First-principles data

β-potassium sulfate
functional: r2SCAN
per-axis rms displacement of K atoms from equilibrium at 0 K: 0.062 Å
per-axis rms displacement of S atoms from equilibrium at 0 K: 0.047 Å
per-axis rms displacement of O atoms from equilibrium at 0 K: 0.072 Å

IrNb3(PO4)6 in R3
functional: r2SCAN
static dielectric constant ε0: 11.0

LaMgIrGe2 in I-4m2
functional: r2SCAN
PDOS(EF) of lanthanum 5d orbitals per eV per atom of La: 0.58
PDOS(EF) of lanthanum 4f orbitals per eV per atom of La: 0.055
PDOS(EF) of iridium 5d orbitals per eV per atom of Ir: 0.60
PDOS(EF) of germanium 4s orbitals per eV per atom of Ge: 0.023
PDOS(EF) of germanium 4p orbitals per eV per atom of Ge: 0.23

Rh₆VTi in P4/mmm
functional: r2SCAN
remark: metallic, and in good metals electrons carry most of the heat
electron thermal conductivity ke at room temperature (WF law): 71 W/m·K
B/G: 1.69
longitudinal sound velocity vL: 6.61 km s⁻¹
vt: 3.81 km s⁻¹
Debye velocity: 4.23 km s⁻¹
Debye temperature (ΘD): 526 K
minimal lattice thermal conductivity (k_min): 1.4 W/m·K